{"formula": "tetragonal Cd1 Ge1 K2 Se4", "sg": "I-4", "xc": "r2SCAN+rVV10", "energy above hull [meV/atom]": 42, "cohesive energy [eV/atom]": 3.18, "density [g/cm³]": 4.03}
{"formula": "orthorhombic ordered Ga₀.₅Al₀.₅Te", "sg": "Pnma", "xc": "r2SCAN+rVV10", "elastic constant (C11) [GPa]": 56.7, "elastic constant (C12) [GPa]": 15.1, "elastic constant (C13) [GPa]": 8.2, "elastic constant (C22) [GPa]": 71.3, "elastic constant (C23) [GPa]": 22.9, "elastic constant (C33) [GPa]": 44.9}
{"formula": "monoclinic Se4 Sn1 Y2", "sg": "C2/m", "case": "electron transport", "xc": "r2SCAN+SOC", "remark": "The undoped crystal's own electrons and holes change the coefficient by 10 μV/K or more up to 10¹⁸ per cm³ at 900 K, and the second set's often at heavier doping and lower temperature too. Those values hang on the gap, and on giving electrons and holes the same relaxation time. r2SCAN usually makes a gap too narrow. HSE06 gives these bands a gap of 1.20 eV", "Seebeck coefficient at 900 K (doping 1e+18 per cm³) [μV/K]": -552, "Seebeck coefficient at 900 K (doping 1e+19 per cm³) [μV/K]": -478, "Seebeck coefficient at 900 K (doping 1e+20 per cm³) [μV/K]": -284, "Seebeck coefficient at 900 K (doping 1e+21 per cm³) [μV/K]": -105}
{"formula": "monoclinic Ca2 Pd1 Sb2", "sg": "C2/m", "xc": "r2SCAN+rVV10", "permittivity at 633 nm (ε1)": 6.0, "permittivity at 633 nm (ε2)": 12}
{"formula": "Ba2CaAl2As4", "sg": "C2/m", "case": "K on Ba's site", "xc": "r2SCAN+rVV10 with HSE06 band edges", "transition level above valence band (0/-1) [eV]": 0.04, "transition level below conduction band (0/-1) [eV]": 0.80}
{"formula": "monoclinic O3 Sb1 Sc1", "sg": "C2/c", "xc": "r2SCAN", "field gradient Vzz (Sb) [×10²¹ V/m²]": -37.1, "field gradient's asymmetry (Sb)": 0.36, "quadrupole coupling size (Sb) [MHz]": 487, "highest NQR line (Sb) [MHz]": 143}
{"formula": "monoclinic Ca5 P8(10-1) slab", "sg": "C2/m", "case": "P termination above P and Ca₅P₄, from the bulk band edges", "xc": "r2SCAN", "surface electron affinity [eV]": 3.0}
{"formula": "trigonal Be3 Se4 Zn1", "sg": "P3m1", "xc": "r2SCAN+rVV10", "computed band gap [eV]": 3.0}
{"formula": "Cu2C3N3H5I2", "sg": "P-1", "xc": "r2SCAN+rVV10", "formation energy [eV per atom]": 0.0}
{"formula": "monoclinic Ni1 Te5 Y6", "sg": "C2/m", "xc": "HSE06", "computed band gap with spin-orbit coupling [eV]": 0.00}
{"formula": "tetragonal Co4 Ni5", "sg": "I4/mmm", "xc": "PBEsol", "density [g/cm³]": 9.409, "mean distance to the nearest neighbour [Å]": 2.433, "lattice constant a [Å]": 7.333, "lattice constant c [Å]": 3.473, "mean distance from the Ni site to its 12 nearest neighbours [Å]": 2.450}
{"formula": "KCo2Se2", "sg": "I4/mmm", "xc": "r2SCAN", "computed band gap [eV]": 0.5}